DFT results

compound, symmetry, functional, net moment per formula unit [μB]
orthorhombic Ca4MgTe2Se3, Imm2, DFT (r2SCAN), 0.00